Computed values

Compound; Symmetry; Functional; Remark; Total magnetization per formula unit [μ_B]
Zr2VRu3Si3; Amm2; RPBE; another spin order may be lower; 1.42